Simulation summary

delafossite FeCuO2 in R-3m by PBEsol (remark: doubtful: it relaxed to a cell whose proportions differ from the given one's by over 8%) → conventional cell volume (hexagonal axes) 115.1 Å³, number of atoms in the cell 12
CuS in P4_2/mmc by PBE+D4 → unit cell volume (Z = 2) 70.94 Å³
Fe2CoNi3 in P2/m by optPBE-vdW → volume of the unit cell 67.56 Å³, number of atoms in the cell 6
TiCr3N2 in Imm2 by r²SCAN → cell volume V 119.2 Å³, number of atoms in the cell 12
LuYF6 in P2/m by LAK → unit-cell volume (Z = 1) 113.0 Å³
Sb2SiSe4 in R3m by vdW-DF-cx → unit cell volume (hexagonal axes, 21 atoms) 513.4 Å³
LiNaTeF6 in P312 by SevenNet-l3i5 (machine-learned potential) → unit-cell volume (Z = 1) 126.9 Å³
ScYCs2Te4 in P-3m1 by r²SCAN → cell volume V 304.4 Å³, number of formula units Z 1
BaCaIn2Bi4 in Imma by PET-OMAD-S (machine-learned potential) → volume of the unit cell 978.0 Å³, number of formula units Z 4
CoPt6Fe5 in Cmmm by PBEsol → unit-cell volume 320.2 Å³, number of atoms in the cell 24
MnMgAs in P4/nmm by r²SCAN → unit cell volume (6 atoms) 103.8 Å³, volume per atom 17.30 Å³
Cr3P2O8 in P2_1/c by PBE+U → volume of the conventional unit cell 322.4 Å³, number of formula units Z 2
ReMo3S7Te in Cm by PBE+D3(BJ) → unit-cell volume 430.7 Å³, number of atoms in the cell 24, volume per atom 17.95 Å³
SnHfSr2S6 in P4mm by PBEsol → cell volume V (Z = 1) 257.9 Å³
ZrBr in C2/m by PBE → unit-cell volume 834.6 Å³, number of atoms in the cell 32
TlK6F12 in R-3 by r²SCAN → cell volume V (hexagonal axes) 1110 Å³, number of atoms in the cell 57
MnZnTeO6 in P4_2nm by r2SCAN+U → unit cell volume (18 atoms) 187.6 Å³
ordered MgPb2S2.5Se0.5 in Pmm2 by BEEF-vdW → unit cell volume (12 atoms) 302.0 Å³
MgBeGe2P4 in I-4 by PBEsol → volume of the conventional unit cell (16 atoms) 314.3 Å³
Heusler GaTiCo2 by HSE06 → conventional cell volume 203.8 Å³, number of formula units Z 4
Li2Hf5B8 in P-3m1 by PBEsol → conventional cell volume (Z = 1) 182.4 Å³
Zr2ScN in Cmmm by r²SCAN → volume of the unit cell (Z = 2) 146.2 Å³
Ti2HfSe6 in P-31m by r2SCAN+rVV10 → cell volume 208.3 Å³, number of formula units Z 1
Cs3SbS4 in Pnma by r²SCAN → unit cell volume (Z = 4) 1194 Å³
Zn6Te5Se in Cm by HSE06 → cell volume (24 atoms) 672.2 Å³
CdZn3S3Se in P3m1 by PBEsol → unit cell volume 170.3 Å³, number of formula units Z 1
PbTe2 in Pnnm by MACE-MPA-0 (machine-learned potential) → cell volume V (6 atoms) 239.8 Å³
Pd3Ca2Ge in R-3m by PBEsol → unit cell volume (hexagonal axes) 328.3 Å³, number of formula units Z 3
Y3Bi5Se12 in Cm by r2SCAN+rVV10 → unit cell volume 1160 Å³, number of formula units Z 2
ZnTe in P63/mmc by OFR2 → unit-cell volume (4 atoms) 91.82 Å³
La3O4I in P4/mmm by SG4 → unit-cell volume (Z = 1) 161.4 Å³, volume per atom 20.18 Å³
Nb2Ac3N5S2 in I4/mmm by r²SCAN → conventional cell volume (24 atoms) 413.5 Å³